Within r2SCAN+rVV10, defect chalcopyrite HgIn2Se4 is found to have a unit-cell volume (Z = 2) of 399.7 Å³. CsO (Cmce) was studied in GAM, where its unit-cell volume (16 atoms) equals 452.0 Å³.